r²SCAN with HSE06 band edges gives Co on Mg's site in Mg3BiN [Pm-3m] an unpaired-electron count n_unp at a net charge of +1 of 4, an unpaired-electron count n_unp at a net charge of 0 of 3 and an unpaired-electron count n_unp at a net charge of -1 of 2.

r²SCAN with HSE06 band edges gives a strontium self-interstitial in calcium ferrite-type SrSc₂O₄ (remark: further charges may be stable) an unpaired-electron count n_unp at a net charge of +2 of 0.00, an unpaired-electron count n_unp at a net charge of +1 of 1 and an unpaired-electron count n_unp at a net charge of 0 of 0.00.

r²SCAN with HSE06 band edges predicts that a calcium-site vacancy in triclinic CaSi₂O₅ (2i site at (0.32, 0.96, 0.32)) has an unpaired-electron count n_unp at a net charge of +2 of 2, an unpaired-electron count n_unp at a net charge of 0 of 0.00, an unpaired-electron count n_unp at a net charge of -1 of 1 and an unpaired-electron count n_unp at a net charge of -2 of 0.00.

r²SCAN with HSE06 band edges gives an oxygen atom occupying an arsenic lattice site in GaAl₃As₄ [No. 215] an unpaired-electron count n_unp at a net charge of +1 of 0.00, an unpaired-electron count n_unp at a net charge of 0 of 1 and an unpaired-electron count n_unp at a net charge of -1 of 0.00.

r²SCAN with HSE06 band edges gives a nitrogen self-interstitial in Mg₂PN₃ [No. 36] an unpaired-electron count n_unp at a net charge of +2 of 1, an unpaired-electron count n_unp at a net charge of +1 of 0.00, an unpaired-electron count n_unp at a net charge of 0 of 1, an unpaired-electron count n_unp at a net charge of -1 of 0.00 and an unpaired-electron count n_unp at a net charge of -3 of 0.00.

r²SCAN with HSE06 band edges gives a tin-site vacancy in pirquitasite (Ag₂ZnSnS₄) [No. 82] an unpaired-electron count n_unp at a net charge of +2 of 0.00, an unpaired-electron count n_unp at a net charge of -1 of 1 and an unpaired-electron count n_unp at a net charge of -2 of 0.00.

r²SCAN with HSE06 band edges gives a fluorine atom occupying an oxygen lattice site in Mg₃ZnO₄ [No. 215] (remark: further charges may be stable) an unpaired-electron count n_unp at a net charge of +1 of 0.00 and an unpaired-electron count n_unp at a net charge of 0 of 1.

r²SCAN with HSE06 band edges predicts that N on O's site in Zn4V2O9 [P21] (site 2a at 0.01 0.18 0.08) has an unpaired-electron count n_unp at a net charge of +1 of 0.00, an unpaired-electron count n_unp at a net charge of 0 of 1 and an unpaired-electron count n_unp at a net charge of -1 of 0.00.

r²SCAN with HSE06 band edges gives a cerium atom occupying a zirconium lattice site in HfZrO₄ [No. 4] an unpaired-electron count n_unp at a net charge of 0 of 0.00 and an unpaired-electron count n_unp at a net charge of -1 of 1.

r²SCAN with HSE06 band edges gives an interstitial hydrogen atom in In₆S₇ [No. 11] (remark: further charges may be stable) an unpaired-electron count n_unp at a net charge of +1 of 0.00 and an unpaired-electron count n_unp at a net charge of 0 of 1.

r²SCAN with HSE06 band edges predicts that Sn vacancy in Cu2CdSnSe2S2 [Fmm2] has an unpaired-electron count n_unp at a net charge of +2 of 0.00, an unpaired-electron count n_unp at a net charge of +1 of 1, an unpaired-electron count n_unp at a net charge of 0 of 0.00 and an unpaired-electron count n_unp at a net charge of -2 of 0.00.

r²SCAN with HSE06 band edges gives antisite arsenic on the oxygen sublattice in YZnAsO [No. 129] an unpaired-electron count n_unp at a net charge of +1 of 0.00, an unpaired-electron count n_unp at a net charge of 0 of 1 and an unpaired-electron count n_unp at a net charge of -1 of 0.00.

r²SCAN with HSE06 band edges gives a titanium atom occupying a tantalum lattice site in Sr₂CoTaO₆ [No. 225] (remark: further charges may be stable) an unpaired-electron count n_unp at a net charge of 0 of 1 and an unpaired-electron count n_unp at a net charge of -1 of 0.00.

r²SCAN+rVV10 with HSE06 band edges predicts that a sulfur self-interstitial in GeSeS [No. 14] has an unpaired-electron count n_unp at a net charge of +1 of 1 and an unpaired-electron count n_unp at a net charge of 0 of 0.00.

r²SCAN with HSE06 band edges gives a nitrogen-site vacancy in YSi₃N₅ [No. 19] (at (0.18, 0.7, 0.7), Wyckoff 4a) (remark: further charges may be stable) an unpaired-electron count n_unp at a net charge of +3 of 0.00, an unpaired-electron count n_unp at a net charge of +1 of 0.00, an unpaired-electron count n_unp at a net charge of -1 of 0.00, an unpaired-electron count n_unp at a net charge of -2 of 1 and an unpaired-electron count n_unp at a net charge of -3 of 0.00.

r²SCAN+rVV10 with HSE06 band edges predicts that a magnesium-site vacancy in BaCaMgSbP [No. 36] (remark: further charges may be stable) has an unpaired-electron count n_unp at a net charge of +3 of 1, an unpaired-electron count n_unp at a net charge of +2 of 0.00 and an unpaired-electron count n_unp at a net charge of -2 of 0.00.